Computed values

We ran r²SCAN+rVV10 with HSE06 band edges on the Se_i defect in rhombohedral bismuth selenide (space group R-3m) (in the growth that favours it most) and found that its E_f(q = +4, E_F = E_VBM) is 1.16 eV, its E_f(q = +3, E_F = E_VBM) is 1.39 eV, its E_f(q = +2, E_F = E_VBM) is 0.99 eV, its E_f(q = +1, E_F = E_VBM) is 1.40 eV, its E_f(q = 0, E_F = E_VBM) is 1.41 eV and its E_f(q = -2, E_F = E_VBM) is 3.71 eV.
We ran r²SCAN with HSE06 band edges on the Va_La defect in SrLaMgTaO6 (space group Pc) (in the growth that favours it most) and found that its E_f(q = -3, E_F = E_VBM) is 8.88 eV.
We ran r²SCAN with HSE06 band edges on the Cr_Ta defect in Ba2LaTaO6 (space group C2/m) (in the growth that favours it most) and found that its E_f(q = -1, E_F = E_VBM) is 3.50 eV and its E_f(q = -2, E_F = E_VBM) is 6.22 eV.
We ran r²SCAN with HSE06 band edges on F on O's site in pyrochlore La2Hf2O7 (space group Fd-3m) (site 48f at 0.42 0.12 0.12, in the growth that favours it most) and found that its E_f(q = +1, E_F = E_VBM) is -4.28 eV.
When the F_Te defect in SbSiTe3 (space group R-3) (in the growth that favours it most) is calculated with r²SCAN+rVV10 with HSE06 band edges, the E_f(q = +1, E_F = E_VBM) is 0.92 eV, the E_f(q = 0, E_F = E_VBM) is 1.40 eV and the E_f(q = -1, E_F = E_VBM) is 2.68 eV.
When the Li_Ca defect in CaZrV2O8 (space group I-4m2) (in the growth that favours it most) is calculated with r²SCAN with HSE06 band edges, the E_f(q = +2, E_F = E_VBM) is 1.14 eV, the E_f(q = 0, E_F = E_VBM) is 2.38 eV and the E_f(q = -1, E_F = E_VBM) is 3.18 eV.
We ran r²SCAN with HSE06 band edges on Ca on Tb's site in TbPO4 (space group I41/amd) (in the growth that favours it most) (remark: further charges may be stable) and found that its E_f(q = 0, E_F = E_VBM) is 1.63 eV and its E_f(q = -1, E_F = E_VBM) is 2.84 eV.
When the Co_Ag defect in silver nitrate (AgNO3) (space group R3c) (in equilibrium with the phases into which the crystal would decompose) is calculated with r²SCAN with HSE06 band edges (remark: further charges may be stable), the E_f(q = +2, E_F = E_VBM) is 0.38 eV, the E_f(q = +1, E_F = E_VBM) is 0.68 eV and the E_f(q = 0, E_F = E_VBM) is 3.16 eV.
When the N_O defect in RbZn2(HPO4)(PO4) (space group P-1) (site 2i at 0.43 0.7 0.55, in the growth that favours it most) is calculated with r²SCAN with HSE06 band edges, the E_f(q = +1, E_F = E_VBM) is 3.29 eV, the E_f(q = 0, E_F = E_VBM) is 3.55 eV and the E_f(q = -1, E_F = E_VBM) is 6.58 eV.
When the Al_Mg defect in MgIn2SnAs4 (space group I-42m) (in the growth that favours it most) is calculated with r²SCAN+rVV10 with HSE06 band edges, the E_f(q = +1, E_F = E_VBM) is -0.48 eV and the E_f(q = 0, E_F = E_VBM) is 0.42 eV.
When Ge on Si's site in hexagonal diamond Si (space group P63/mmc) (in the growth that favours it most) is calculated with r²SCAN with HSE06 band edges, the E_f(q = 0, E_F = E_VBM) is 0.05 eV.
We ran r²SCAN with HSE06 band edges on the Va_Rb defect in Rb2SbB3O8 (space group P21/c) (site 4e at 0.25 0.1 0.02, in the growth that favours it most) (remark: further charges may be stable) and found that its E_f(q = 0, E_F = E_VBM) is 1.56 eV and its E_f(q = -1, E_F = E_VBM) is 3.27 eV.
We ran r²SCAN with HSE06 band edges on the H_i defect in ordered MgSe0.5S0.5 (space group R-3m) (in the growth that favours it most) (remark: further charges may be stable) and found that its E_f(q = +1, E_F = E_VBM) is 0.62 eV and its E_f(q = -1, E_F = E_VBM) is 4.91 eV.
We ran r²SCAN+rVV10 with HSE06 band edges on the Va_Sn defect in ordered MgSn0.5Si0.5As2 (space group I-4) (in the growth that favours it most) (remark: further charges may be stable) and found that its E_f(q = +2, E_F = E_VBM) is 1.55 eV, its E_f(q = +1, E_F = E_VBM) is 2.04 eV, its E_f(q = 0, E_F = E_VBM) is 2.67 eV, its E_f(q = -1, E_F = E_VBM) is 4.29 eV, its E_f(q = -2, E_F = E_VBM) is 5.65 eV and its E_f(q = -3, E_F = E_VBM) is 7.02 eV.
We ran r²SCAN with HSE06 band edges on the N_O defect in calcium oxalate (CaC2O4) (space group Pmna) (site 8i at 0.18 0.05 0.39, in the growth that favours it most) and found that its E_f(q = +1, E_F = E_VBM) is 0.67 eV, its E_f(q = 0, E_F = E_VBM) is 3.27 eV and its E_f(q = -1, E_F = E_VBM) is 6.33 eV.
When the Al_Ti defect in titanium dioxide-II (space group Pbcn) (in the growth that favours it most) is calculated with r²SCAN with HSE06 band edges, the E_f(q = +1, E_F = E_VBM) is 1.37 eV, the E_f(q = 0, E_F = E_VBM) is 1.77 eV and the E_f(q = -1, E_F = E_VBM) is 2.46 eV.
When the In_Cd defect in Ag2CdSiTeSe3 (space group Cm) (in the growth that favours it most) is calculated with r²SCAN+rVV10 with HSE06 band edges (remark: further charges may be stable), the E_f(q = +1, E_F = E_VBM) is -0.16 eV, the E_f(q = 0, E_F = E_VBM) is 0.94 eV and the E_f(q = -1, E_F = E_VBM) is 2.04 eV.
When the Va_P defect in ordered Ga0.875Al0.125P (space group F-43m) (site 16e at 0.88 0.88 0.88, in the growth that favours it most) is calculated with r²SCAN with HSE06 band edges (remark: further charges may be stable), the E_f(q = +3, E_F = E_VBM) is 1.22 eV, the E_f(q = +2, E_F = E_VBM) is 1.48 eV, the E_f(q = +1, E_F = E_VBM) is 1.62 eV, the E_f(q = 0, E_F = E_VBM) is 2.84 eV, the E_f(q = -1, E_F = E_VBM) is 4.17 eV and the E_f(q = -2, E_F = E_VBM) is 6.06 eV.
We ran r²SCAN+rVV10 with HSE06 band edges on La on Ca's site in CaCdSn2Se4 (space group P2/m) (in the growth that favours it most) and found that its E_f(q = +1, E_F = E_VBM) is -0.04 eV and its E_f(q = 0, E_F = E_VBM) is 0.24 eV.
When the Sb_Zn defect in zinc oxide (ZnO) (in the growth that favours it most) is calculated with r²SCAN with HSE06 band edges (remark: further charges may be stable), the E_f(q = +3, E_F = E_VBM) is -2.98 eV, the E_f(q = +2, E_F = E_VBM) is -1.94 eV and the E_f(q = +1, E_F = E_VBM) is -0.62 eV.
We ran r²SCAN with HSE06 band edges on the Pr_Sr defect in double perovskite strontium magnesium molybdate (space group I4/m) (in the growth that favours it most) (remark: further charges may be stable; Its formation energy is below zero at every Fermi level, so either the crystal takes up this defect in bulk, or a competing phase that would limit it isn't listed) and found that its E_f(q = +1, E_F = E_VBM) is -3.13 eV and its E_f(q = 0, E_F = E_VBM) is -0.19 eV.
When the N_O defect in BaZn(BO3)F (space group P-6) (in the growth that favours it most) is calculated with r²SCAN with HSE06 band edges, the E_f(q = +1, E_F = E_VBM) is 1.96 eV, the E_f(q = 0, E_F = E_VBM) is 2.63 eV and the E_f(q = -1, E_F = E_VBM) is 5.40 eV.
When O vacancy in Te4O9 (space group R-3) (site 18f at 0.02 0.17 0.26, in equilibrium with the phases into which the crystal would decompose) is calculated with r²SCAN+rVV10 with HSE06 band edges (remark: further charges may be stable), the E_f(q = +2, E_F = E_VBM) is -1.86 eV, the E_f(q = +1, E_F = E_VBM) is -0.14 eV and the E_f(q = 0, E_F = E_VBM) is 1.32 eV.
We ran r²SCAN+rVV10 with HSE06 band edges on O vacancy in C20H10F2N2O2 (space group P-1) (in equilibrium with the phases into which the crystal would decompose) (remark: Its formation energy is below zero at every Fermi level, so either the crystal takes up this defect in bulk, or a competing phase that would limit it isn't listed) and found that its E_f(q = 0, E_F = E_VBM) is -0.30 eV.